Calculated properties

We ran LDA on L12 TaRh$_3$ and found that its unit cell volume (4 atoms) is 55.94 Å³. When Hf$_2$MoPt (P4/mmm) is calculated with r2SCAN, the unit cell volume (Z = 1) is 72.11 Å³ and the volume per atom is 18.03 Å³. We ran PBEsol on NiAl$_2$ (P$\bar{3}$m1) and found that its unit cell volume (Z = 1) is 40.50 Å³ and its volume per atom is 13.50 Å³. We ran r2SCAN on Hf$_3$Zr$_3$PdSb$_2$ (P$\bar{6}$2m) and found that its unit cell volume (Z = 1) is 193.6 Å³. When rock-salt CoO (Fm-3m) is calculated with r2SCAN, the unit cell volume (8 atoms) is 75.68 Å³. When BaGd2O4 (Pnma) is calculated with r2SCAN, the unit cell volume (28 atoms) is 452.2 Å³. When RuPd$_2$NiGe$_2$ (P$\bar{4}$m2) is calculated with SevenNet-l3i5 (machine-learned potential), the unit cell volume is 88.36 Å³ and the number of atoms in the cell is 6. We ran r2SCAN on yttrium cobaltite (YCoO$_3$) (Pnma) and found that its unit cell volume (20 atoms) is 204.4 Å³. We ran MACE-MPA-0+D3(BJ) (machine-learned potential) on In$_2$SeS (Cm) and found that its unit cell volume is 798.0 Å³, its number of formula units Z is 8 and its volume per atom is 24.94 Å³. When CoScVS$_4$ (Imma) is calculated with r2SCAN+rVV10, the unit cell volume (28 atoms) is 523.9 Å³. When LiB$_6$C (Amm2) is calculated with r2SCAN, the unit cell volume is 237.8 Å³, the number of formula units Z is 4 and the volume per atom is 7.430 Å³. When TiMnSi (Pnma) is calculated with r2SCAN, the unit cell volume is 169.8 Å³ and the number of formula units Z is 4. When V2OCl4 (P42/m) is calculated with r2SCAN+U+rVV10, the unit cell volume (Z = 2) is 280.1 Å³. When NbAl (Fd$\bar{3}$m) is calculated with r2SCAN, the unit cell volume (Z = 8) is 267.0 Å³. When SrCaAu2Ga2 (P-3m1) is calculated with r2SCAN, the unit cell volume is 139.3 Å³ and the number of atoms in the cell is 6. We ran Stillinger-Weber (force field) on Zn$_2$Hg$_2$SeTe$_3$ (Cm) and found that its unit cell volume is 472.9 Å³ and its number of formula units Z is 2. We ran r2SCAN on ordered Mg$_{0.5}$Zn$_{0.5}$ (Pmma) and found that its unit cell volume (4 atoms) is 69.16 Å³ and its volume per atom is 17.29 Å³. We ran r2SCAN on Rb6Si2O7 (P21/c) and found that its unit cell volume is 573.0 Å³ and its number of atoms in the cell is 30. When In$_5$Al$_2$As$_4$P$_3$ (R3m) is calculated with PET-MAD-S 1.6 (machine-learned potential), the unit cell volume (hexagonal axes, 42 atoms) is 1077 Å³. We ran optB88-vdW on In3Sn (I4/mmm) and found that its unit cell volume (Z = 2) is 229.4 Å³. We ran r2SCAN on Ba4PdGa3 (Pmm2) and found that its unit cell volume is 272.2 Å³ and its number of formula units Z is 1. When Zr$_2$NiCu (P2$_1$/m) is calculated with r2SCAN, the unit cell volume (8 atoms) is 136.1 Å³. When CO2 (Pbcn) is calculated with PET-OMAD-S+D3(BJ) (machine-learned potential), the unit cell volume (Z = 4) is 180.2 Å³. We ran r2SCAN+rVV10 on YRhSi2 (Cmcm) and found that its unit cell volume is 280.6 Å³ and its number of formula units Z is 4. When Ba$_2$PtO$_2$F$_2$ (I4/mmm) is calculated with SevenNet-l3i5 (machine-learned potential), the unit cell volume is 253.6 Å³ and the number of atoms in the cell is 14. When YFeC (P4/nmm) is calculated with PET-OMat-S (machine-learned potential), the unit cell volume is 89.19 Å³ and the number of atoms in the cell is 6. When NbIrCoAl (P42/mmc) is calculated with PET-OMat-S (machine-learned potential), the unit cell volume is 116.9 Å³ and the number of atoms in the cell is 8. We ran rVV10 on β-tridymite silicon dioxide (P6$_3$/mmc) and found that its unit cell volume is 207.5 Å³, its number of formula units Z is 4 and its volume per atom is 17.29 Å³. We ran LDA on Ba2InSbSe5 (Cmc21) and found that its unit cell volume (Z = 4) is 1015 Å³. When HfTiSbP (P63mc) is calculated with r2SCAN, the unit cell volume is 154.2 Å³, the number of formula units Z is 2 and the volume per atom is 19.28 Å³. When Sc12Ni6Zn (Im-3) is calculated with r2SCAN, the unit cell volume (Z = 2) is 717.4 Å³. We ran WC on Cu$_2$AuSn (Fm$\bar{3}$m) and found that its unit cell volume is 248.1 Å³, its number of formula units Z is 4 and its volume per atom is 15.51 Å³.